Computed values

| Formula | Symmetry | Method | Result |
|---|---|---|---|
| Pt2MgCa2 | Immm | r²SCAN | rms displacement at 298 K (Ca, a) 0.102 Å; rms displacement at 298 K (Ca, b) 0.098 Å; rms displacement at 298 K (Ca, c) 0.092 Å; rms displacement at 298 K (Mg, a) 0.090 Å; rms displacement at 298 K (Mg, b) 0.092 Å; rms displacement at 298 K (Mg, c) 0.116 Å |
| ordered Sr0.75Ca0.25Te | Cmmm | r2SCAN+rVV10 | rms displacement at 298 K (Sr, a) 0.107 Å; rms displacement at 298 K (Sr, b) 0.108 Å; rms displacement at 298 K (Sr, c) 0.106 Å; rms displacement at 298 K (Ca, a) 0.114 Å; rms displacement at 298 K (Ca, b) 0.115 Å; rms displacement at 298 K (Ca, c) 0.115 Å |
| FeNbAs | Pnma | r²SCAN | rms displacement at 298 K (Nb, a) 0.072 Å; rms displacement at 298 K (Nb, b) 0.076 Å; rms displacement at 298 K (Nb, c) 0.071 Å; rms displacement at 298 K (Fe, a) 0.076 Å; rms displacement at 298 K (Fe, b) 0.090 Å; rms displacement at 298 K (Fe, c) 0.074 Å |
| Cu2GeSeS2 | Imm2 | r²SCAN | rms displacement at 298 K (Se, a) 0.089 Å; rms displacement at 298 K (Se, b) 0.098 Å; rms displacement at 298 K (Se, c) 0.086 Å; rms displacement at 298 K (S, a) 0.098 Å; rms displacement at 298 K (S, b) 0.091 Å; rms displacement at 298 K (S, c) 0.094 Å |
| Cr3Ag2SbS8 | R-3m | r²SCAN | rms displacement at 298 K (Ag, c) 0.101 Å; rms displacement at 298 K (Ag, perpendicular to c) 0.122 Å; rms displacement at 298 K (Cr, c) 0.079 Å; rms displacement at 298 K (Cr, perpendicular to c) 0.080 Å; rms displacement at 298 K (Sb, c) 0.074 Å; rms displacement at 298 K (Sb, perpendicular to c) 0.087 Å |
| BaN2H6Br2 | R-3m | r2SCAN+rVV10 | rms displacement at 298 K (Br, c) 0.153 Å; rms displacement at 298 K (Br, perpendicular to c) 0.130 Å |
| PtSiSb | P21/c | r²SCAN | rms displacement at 298 K (Pt, a) 0.061 Å; rms displacement at 298 K (Pt, b) 0.059 Å; rms displacement at 298 K (Pt, c) 0.061 Å; rms displacement at 298 K (Si, a) 0.071 Å; rms displacement at 298 K (Si, b) 0.068 Å; rms displacement at 298 K (Si, c) 0.069 Å |
| orthorhombic LiTiO5P | - | r²SCAN | rms displacement at 298 K (Li, a) 0.149 Å; rms displacement at 298 K (Li, b) 0.132 Å; rms displacement at 298 K (Li, c) 0.117 Å; rms displacement at 298 K (Ti, a) 0.064 Å; rms displacement at 298 K (Ti, b) 0.062 Å; rms displacement at 298 K (Ti, c) 0.066 Å |
| K3CeY2Se6 | C2/m | r2SCAN+rVV10 | rms displacement at 298 K (Y, a) 0.089 Å; rms displacement at 298 K (Y, b) 0.089 Å; rms displacement at 298 K (Y, c) 0.102 Å; rms displacement at 298 K (Se, a) 0.097 Å; rms displacement at 298 K (Se, b) 0.097 Å; rms displacement at 298 K (Se, c) 0.099 Å |
| Na6BeS4 | P63mc | r²SCAN | rms displacement at 298 K (Na, c) 0.139 Å; rms displacement at 298 K (Na, perpendicular to c) 0.131 Å; rms displacement at 298 K (Be, c) 0.112 Å; rms displacement at 298 K (Be, perpendicular to c) 0.106 Å; rms displacement at 298 K (S, c) 0.109 Å; rms displacement at 298 K (S, perpendicular to c) 0.104 Å |
| Ga6Fe6Y | Immm | r²SCAN | rms displacement at 298 K (Y, a) 0.079 Å; rms displacement at 298 K (Y, b) 0.080 Å; rms displacement at 298 K (Y, c) 0.072 Å; rms displacement at 298 K (Fe, a) 0.064 Å; rms displacement at 298 K (Fe, b) 0.068 Å; rms displacement at 298 K (Fe, c) 0.065 Å |
| monoclinic CoGe | C2/m | r²SCAN | rms displacement at 298 K (Co, a) 0.069 Å; rms displacement at 298 K (Co, b) 0.071 Å; rms displacement at 298 K (Co, c) 0.066 Å; rms displacement at 298 K (Ge, a) 0.077 Å; rms displacement at 298 K (Ge, b) 0.073 Å; rms displacement at 298 K (Ge, c) 0.073 Å |
| SnGaSr | P6_3/mmc | r²SCAN | rms displacement at 298 K (Sr, c) 0.109 Å; rms displacement at 298 K (Sr, perpendicular to c) 0.112 Å; rms displacement at 298 K (Ga, c) 0.155 Å; rms displacement at 298 K (Ga, perpendicular to c) 0.093 Å; rms displacement at 298 K (Sn, c) 0.112 Å; rms displacement at 298 K (Sn, perpendicular to c) 0.093 Å |
| ZnPr2BaO5 | I4/mcm | r²SCAN | rms displacement at 298 K (Ba, c) 0.085 Å; rms displacement at 298 K (Ba, perpendicular to c) 0.089 Å; rms displacement at 298 K (Pr, c) 0.071 Å; rms displacement at 298 K (Pr, perpendicular to c) 0.063 Å; rms displacement at 298 K (Zn, c) 0.058 Å; rms displacement at 298 K (Zn, perpendicular to c) 0.078 Å |
| Li4Ca3Si2N6 | C2/m | r²SCAN | rms displacement at 298 K (Si, a) 0.059 Å; rms displacement at 298 K (Si, b) 0.058 Å; rms displacement at 298 K (Si, c) 0.061 Å; rms displacement at 298 K (N, a) 0.074 Å; rms displacement at 298 K (N, b) 0.078 Å; rms displacement at 298 K (N, c) 0.073 Å |
| ordered Rb1.5K0.5TlCl3 | C2/m | r2SCAN+rVV10 | rms displacement at 298 K (Rb, a) 0.178 Å; rms displacement at 298 K (Rb, b) 0.179 Å; rms displacement at 298 K (Rb, c) 0.185 Å; rms displacement at 298 K (K, a) 0.179 Å; rms displacement at 298 K (K, b) 0.180 Å; rms displacement at 298 K (K, c) 0.173 Å |
| nickelaustinite CaNiAsO5H | - | r2SCAN+U | rms displacement at 298 K (H, a) 0.151 Å; rms displacement at 298 K (H, b) 0.114 Å; rms displacement at 298 K (H, c) 0.148 Å; rms displacement at 298 K (As, a) 0.065 Å; rms displacement at 298 K (As, b) 0.068 Å; rms displacement at 298 K (As, c) 0.065 Å |
| Y3LaS6 | P2_1/m | r²SCAN | rms displacement at 298 K (La, a) 0.086 Å; rms displacement at 298 K (La, b) 0.079 Å; rms displacement at 298 K (La, c) 0.087 Å; rms displacement at 298 K (Y, a) 0.090 Å; rms displacement at 298 K (Y, b) 0.086 Å; rms displacement at 298 K (Y, c) 0.085 Å |
| Ag2In2TeS3 | C2 | r2SCAN+rVV10 | rms displacement at 298 K (Ag, a) 0.190 Å; rms displacement at 298 K (Ag, b) 0.212 Å; rms displacement at 298 K (Ag, c) 0.181 Å; rms displacement at 298 K (In, a) 0.127 Å; rms displacement at 298 K (In, b) 0.133 Å; rms displacement at 298 K (In, c) 0.134 Å |
| In3Ir | Pnma | r²SCAN | rms displacement at 298 K (Ir, a) 0.075 Å; rms displacement at 298 K (Ir, b) 0.068 Å; rms displacement at 298 K (Ir, c) 0.082 Å; rms displacement at 298 K (In, a) 0.094 Å; rms displacement at 298 K (In, b) 0.093 Å; rms displacement at 298 K (In, c) 0.097 Å |
| GdSF | P4/nmm | r²SCAN | rms displacement at 298 K (Gd, c) 0.076 Å; rms displacement at 298 K (Gd, perpendicular to c) 0.068 Å; rms displacement at 298 K (S, c) 0.078 Å; rms displacement at 298 K (S, perpendicular to c) 0.075 Å; rms displacement at 298 K (F, c) 0.086 Å; rms displacement at 298 K (F, perpendicular to c) 0.091 Å |
| NaGdCl4 | P-1 | r2SCAN+rVV10 | rms displacement at 298 K (Cl, a) 0.148 Å; rms displacement at 298 K (Cl, b) 0.148 Å; rms displacement at 298 K (Cl, c) 0.139 Å |
| Rb2P3 | Fmmm | r2SCAN+rVV10 | rms displacement at 298 K (Rb, a) 0.158 Å; rms displacement at 298 K (Rb, b) 0.145 Å; rms displacement at 298 K (Rb, c) 0.163 Å; rms displacement at 298 K (P, a) 0.125 Å; rms displacement at 298 K (P, b) 0.196 Å; rms displacement at 298 K (P, c) 0.134 Å |
| In2Se3 | I4_1md | r2SCAN+rVV10 | rms displacement at 298 K (In, c) 0.156 Å; rms displacement at 298 K (In, perpendicular to c) 0.157 Å; rms displacement at 298 K (Se, c) 0.155 Å; rms displacement at 298 K (Se, perpendicular to c) 0.190 Å |
| Tb2CuS2O14Te2 | P-1 | r²SCAN | rms displacement at 298 K (O, a) 0.105 Å; rms displacement at 298 K (O, b) 0.104 Å; rms displacement at 298 K (O, c) 0.104 Å |
| AlHg2AgS4 | I-42m | r²SCAN | rms displacement at 298 K (S, c) 0.129 Å; rms displacement at 298 K (S, perpendicular to c) 0.128 Å |
| Zr2MoO4(PO4)2 | Pbcn | r²SCAN | rms displacement at 298 K (P, a) 0.069 Å; rms displacement at 298 K (P, b) 0.086 Å; rms displacement at 298 K (P, c) 0.081 Å; rms displacement at 298 K (O, a) 0.128 Å; rms displacement at 298 K (O, b) 0.133 Å; rms displacement at 298 K (O, c) 0.126 Å |
| BiB2O4F | P3_2 | r²SCAN | rms displacement at 298 K (Bi, c) 0.074 Å; rms displacement at 298 K (Bi, perpendicular to c) 0.073 Å; rms displacement at 298 K (B, c) 0.071 Å; rms displacement at 298 K (B, perpendicular to c) 0.072 Å; rms displacement at 298 K (O, c) 0.081 Å; rms displacement at 298 K (O, perpendicular to c) 0.087 Å |
| HgCu2O4 | I4_1/a | r²SCAN | rms displacement at 298 K (Cu, c) 0.062 Å; rms displacement at 298 K (Cu, perpendicular to c) 0.075 Å; rms displacement at 298 K (Hg, c) 0.079 Å; rms displacement at 298 K (Hg, perpendicular to c) 0.086 Å; rms displacement at 298 K (O, c) 0.075 Å; rms displacement at 298 K (O, perpendicular to c) 0.095 Å |